First-principles data

ReVS3Se (space group P3m1) was studied in r2SCAN+D3(BJ), where its formation energy per atom equals -0.71 eV per atom.

Within HSE06, B3V (space group R-3m, no. 166) is found to have a formation energy per atom of -0.44 eV per atom.

Cr3Si-type Mo3Si was studied in r2SCAN, where its formation energy per atom equals -0.33 eV per atom. Experiment gives Mo3Si (Pm-3n) a formation enthalpy of -116.4 kJ/mol (cubic).

Within revPBE+D3, haydeeite (Cl2Cu3H6MgO6) is found to have a formation energy per atom of -0.97 eV per atom.

Within r2SCAN, MgO4SnZn2 (space group Pmm2, no. 25) is found to have a formation energy per atom of -1.67 eV per atom.

Cd2InNaS4 (space group I-42m, no. 121) was studied in LDA, where its formation energy per atom equals -0.79 eV per atom.

Within HSE06, P2ScZr (space group R-3m, no. 166) (remark: doubtful: it includes the strain energy of another functional's geometry) is found to have a formation energy per atom of -1.64 eV per atom.

MgCd3TeS2Se (space group Pm) was studied in r2SCAN+D3(BJ)-ATM (remark: doubtful: it includes the strain energy of another functional's geometry), where its formation energy per atom equals -0.90 eV per atom.